Task: estimate the r2SCAN+D3(BJ) result for NbS₂ (niobium disulfide) (space group P6̄m2).
Answer: atomic volume 19.3 A^3/atom

Task: estimate the rVV10 result for a sheet of NbV3Te8 (space group R-3m) (1 layer).
Answer: cleaving energy 0.44 J/m²

Q: What does r2SCAN+rVV10 give for TlAgTcCl6 (space group P-31c)?
A: The ab-plane effective electron mass is 4.3 m_0 and the electron effective mass along c is 9.3 m_0.

Q: What does HSE give for the (011) surface of NaCuZr2F11 (space group P-1) (ending in half a plane of F over 2 F, from the bulk band edges)?
A: The surface IP is 9.88 eV.

Task: estimate the HSE result for N_O–Nb_Hf in monoclinic hafnium oxide (remark: shallow levels aren't counted).
Answer: lowest charge at which the defect is stable -2 e

Q: What does r²SCAN give for LaCuZnGe₂ (space group I4̄m2)?
A: The abs. cross section per particle volume (small sphere in water, 400–700 nm) is 13 μm²/μm³ and the abs. cross section per particle volume (small sphere in water, 700–1350 nm) is 5.0 μm²/μm³.

Q: What does r²SCAN give for double perovskite Sr₂CaIrO₆?
A: The average atomic basin volume of strontium from Bader analysis is 16.6 Å³, the average atomic basin volume of calcium from Bader analysis is 10.9 Å³, the average atomic basin volume of iridium from Bader analysis is 10.4 Å³ and the average atomic basin volume of oxygen from Bader analysis is 13.9 Å³.

Task: estimate the r2SCAN with HSE06's shift result for non-crystalline Te₈₀Ge₂₀ (remark: a learned potential made the glass).
Answer: real part of the refractive index at 1550 nm 4.478

Q: What does r2SCAN+U give for VOF (space group P2/m)?
A: The maximum magnetic moment on an individual atom is 1.54 μB, the saturation magnetization is 0.00 T and the FM stabilisation energy against the most favourable competing order is -67.3 meV per magnetic atom.

Task: estimate the r²SCAN result for TmAcW₂N₆ (space group C2/c).
Answer: atomic volume 15.6 A^3/atom

Task: estimate the r2SCAN+U result for Cu₂FeCrO₄ (space group P3̄m1).
Answer: Pugh's ratio B/G 2.89, longitudinal sound velocity v_L 6.67 km s⁻¹, transverse sound velocity 3.25 km s⁻¹, v_m 3.65 km s⁻¹, characteristic Debye temperature Θ 485 K and amorphous limit of the lattice thermal conductivity 1.5 W/(m·K)

Q: What does r2SCAN+U give for MgCrF₆ (space group R3̄)?
A: The mean phonon frequency ⟨ω⟩ for Mg atoms is 324 1/cm, the mean phonon frequency ⟨ω⟩ for Cr atoms is 389 1/cm and the mean phonon frequency ⟨ω⟩ for F atoms is 315 1/cm.